Simulation summary

Lu5In3 in P63/mcm, no. 193 was studied in r2SCAN+D4, where its volume of the unit cell equals 426.2 Å³, its number of atoms in the cell equals 16 and its volume per atom equals 26.64 Å³. CdZnTe2 in P3m1 was studied in bond-order (force field), where its volume of the unit cell (4 atoms) equals 122.8 Å³. RbNaZrO3 in C2/c, no. 15 was studied in r²SCAN, where its volume of the unit cell (Z = 4) equals 403.0 Å³. Ga3AlBAs5 in R3m, no. 160 was studied in r²SCAN, where its volume of the unit cell (hexagonal axes) equals 630.4 Å³ and its number of atoms in the cell equals 30.